r2SCAN meta-GGA gives SrBi6Te in P4/mmm a calculated band gap of 0.00 eV. rev-vdW-DF2 gives NaCl-type LaP a calculated band gap of 0.00 eV. DD-r²SCANH with spin-orbit coupling gives Li2WSe4 in I-42m a calculated band gap of 2.63 eV. GW (G₀W₀@PBE) predicts that SnCO4 in I-4 has a calculated band gap of 4.69 eV. DD-r²SCANH gives NaLi2AlF6 in I4_1/acd a calculated band gap of 14.26 eV. r²SCAN+D4 gives a sheet of HAlO2 a calculated band gap of 5.09 eV. HSE06 hybrid DFT predicts that CsCuF4 in P-62m has a calculated band gap of 3.52 eV. r2SCAN meta-GGA predicts that Gd2Th4O11 in Cm has a calculated band gap of 3.92 eV. G0W0 with spin-orbit coupling gives CaPbF6 in Fm-3m a calculated band gap of 8.47 eV. HSE06 hybrid DFT gives Tl4SnSe3S in P-1 a calculated band gap of 1.62 eV. DFT (PBEsol) gives a nanosheet of Hf2Zr2Te3Se3S2 a calculated band gap of 0.16 eV. r2SCAN meta-GGA predicts that Cu3Ru4O12 in Im-3 has a calculated band gap of 0.00 eV.